Simulation summary

Task: estimate the r²SCAN, with independent particles result for Hf3CuSi3 (C2/m) (gap: HSE06).
Answer: layer thickness d (OD = 3, λ = 193 nm) 43 nm, index of refraction of the film at 193 nm 2.07 and film extinction coefficient at 193 nm 2.42